Simulation summary

[r²SCAN] NiAl (nickel monoaluminide) (P2_13): volume of the conventional unit cell = 95.95 Å³, number of atoms in the cell = 8
[r2SCAN+rVV10] Rb2CeTe3 (C2/m): volume of the conventional unit cell = 975.4 Å³, number of formula units Z = 4
[GGA-PBEsol] PdCu4Sn (F-43m): volume of the conventional unit cell = 325.0 Å³, number of formula units Z = 4
[MACE-MPA-0 (machine-learned potential)] Cs4TlBr5 (I4): volume of the conventional unit cell (Z = 2) = 957.0 Å³, volume per atom = 47.85 Å³